compound, symmetry, method, reflectance at a wavelength of 450 nm [%], reflectance at a wavelength of 550 nm [%], reflectance at a wavelength of 633 nm [%], reflectance at a wavelength of 650 nm [%]
MgNiIrAl, F-43m, r2SCAN, 50, 55, 62, 63
ZrTi2Pt9, P4/mmm, r2SCAN, 62, 62, 60, 60
Pt2B, Fm-3m, r2SCAN, 58, 56, 54, 55
LaHfCu, P4/nmm, r2SCAN, 56, 57, 61, 62
Ga₃Ru₂Mg₃, P-62m, r2SCAN, 44, 47, 53, 54
In₂BiSe₄, Imma, r2SCAN+rVV10, 37, 33, 30, 29
CuMgLa, C2/m, r2SCAN, 54, 61, 59, 59
InPd₂Er, Fm-3m, r2SCAN, 21, 54, 72, 76
YSiB, P-6m2, r2SCAN, 51, 55, 52, 53
PtPd₄, R-3m, r2SCAN, 70, 72, 75, 76
IrCa₂Ge₂, P4/mbm, r2SCAN, 39, 42, 45, 45
TaZrYN₃, P2₁/m, r2SCAN, 30, 32, 35, 37
Au₄Y₃Si₄, Immm, r2SCAN, 39, 42, 40, 41
YSr₂S₃, P-3m1, r2SCAN, 8, 3, 14, 18
In₃MgBa₂, Fmmm, r2SCAN, 50, 48, 53, 54
LaIrZn11, C2/m, r2SCAN, 60, 59, 61, 62
ZrNi5Si2, Immm, r2SCAN, 46, 59, 61, 61
PdNdP, P6₃/mmc, r2SCAN, 34, 46, 49, 49
Y₄As₃Te, P6₃/mmc, r2SCAN+rVV10, 36, 32, 30, 30
YNi4B, P6/mmm, r2SCAN, 58, 62, 63, 63
Nb₂La₃P₂N₄, I4/mmm, r2SCAN, 38, 41, 40, 39
Ru2TaGe, I4/mmm, r2SCAN, 54, 51, 50, 50
In₅Sc₄Ca, P4/mmm, r2SCAN, 55, 55, 57, 57
Mo2Rh6Pt, C2/m, r2SCAN, 72, 72, 72, 71